## Gd3CoAu (C2/m)
PBE+U results
volume of the conventional unit cell: 504.0 Å³
number of atoms in the cell: 20